First-principles data

| Formula | Space group | Method | Remark | net magnetization [Bohr magnetons per atom] |
|---|---|---|---|---|
| TaMg2N3 | Cmc21, no. 36 | DFT-PBEsol | - | 0.00 |
| BiYSr2Se5 | C2/m, no. 12 | DFT (r2SCAN) | - | 0.00 |
| Cr3InMn2Se8 | R-3m, no. 166 | DFT-PBEsol | - | 0.00 |
| CoCeO3 | Cmcm, no. 63 | r2SCAN+U | - | 0.00 |
| Zn4SrO5 | P3m1, no. 156 | DFT (r2SCAN) | - | 0.00 |
| scheelite-type barium molybdate | I41/a, no. 88 | PBE0 | - | 0.00 |
| CsAgLaBr6 | C2 | r2SCAN+rVV10 | - | 0.00 |
| BaSrY2S5 | C2/m | DFT (r2SCAN) | - | 0.00 |
| MnBa2O3F | P4/nmm, no. 129 | r2SCAN+U | - | 0.57 |
| cerium orthovanadate (CeVO4) | I41/amd, no. 141 | PBE+U | - | 0.17 |
| AlInZn4As2Se4 | C2, no. 5 | DFT (r2SCAN) | - | 0.00 |
| Mo7VBr16Cl8 | Cm, no. 8 | r2SCAN+U+rVV10 | the magnetic order is undecided | 0.16 |